Calculated properties

Task: estimate the r2SCAN result for Cr2N (space group P-31m).
Answer: chromium phonon band centre 250 1/cm and nitrogen phonon band centre 522 1/cm

Q: What does r2SCAN give for RbVO₃ (rubidium metavanadate) (space group Pbcm)?
A: The rubidium phonon band centre is 77 1/cm, the vanadium phonon band centre is 406 1/cm and the oxygen phonon band centre is 413 1/cm.

Task: estimate the r2SCAN result for CaGe₂O₅ (space group P1̄).
Answer: calcium phonon band centre 219 1/cm, germanium phonon band centre 292 1/cm and oxygen phonon band centre 482 1/cm

Task: estimate the r2SCAN result for TlPt₂Se₃ (space group P3̄m1).
Answer: thallium phonon band centre 52 1/cm, platinum phonon band centre 123 1/cm and selenium phonon band centre 175 1/cm